Computed values

compound	space group	case	method	result
A15 Nb3Sn	Pm-3n	neutral Nb vacancy, Nb-rich	r²SCAN	unrelaxed formation energy 2.18 eV
Ni$_{4}$SnSe$_{8}$	F$\bar{4}$3m	-	HSE06	theoretical band gap 0.0 eV
triclinic RbCdSbBr5Cl	P1	-	PET-OMat-S (machine-learned potential)	formation energy -1.2 eV per atom
CuNbO$_{3}$	P2$_{1}$/c	-	r²SCAN	field gradient Vzz (Cu) 6.50 ×10²¹ V/m²; field gradient's asymmetry (Cu) 0.13; quadrupole coupling size (Cu) 34.6 MHz; highest NQR line (Cu) 17.3 MHz; field gradient Vzz (Nb) 5.03 ×10²¹ V/m²; field gradient's asymmetry (Nb) 0.86
Sr$_{3}$Au$_{4}$Zn$_{7}$	C2/m	-	r²SCAN	plasma frequency 4.14 eV; rms Fermi velocity 5.91 ×10⁵ m/s; resistivity times mean free path 18.6 ×10⁻¹⁶ Ω m²; lowest plasma frequency 3.52 eV; highest plasma frequency 5.13 eV; resistivity times mean free path along best axis 12.1 ×10⁻¹⁶ Ω m²
Ra$_{3}$TcO$_{6}$	C2/m	-	r²SCAN shifted to the HSE06 gap	refractive index at long wavelengths 2.36; electronic permittivity 5.56; refractive index at 589 nm 2.26; birefringence at long wavelengths 0.213; birefringence at 589 nm 0.302; onset of direct absorption at 1 per μm 1.34 eV
Y$_{2}$SiO$_{5}$(10$\bar{1}$) [C2/c] with a Sc$_{2}$C(01$\bar{1}$1) [P$\bar{3}$m1] overlayer	-	-	r²SCAN+rVV10	shortest distance across 2.07 Å; interface dipole 0.231 eV
Hf$_{6}$Al$_{2}$N	Fm$\bar{3}$m	-	r²SCAN	mean phonon frequency (Hf) 111 cm-1; mean phonon frequency (Al) 245 cm-1; mean phonon frequency (N) 475 cm-1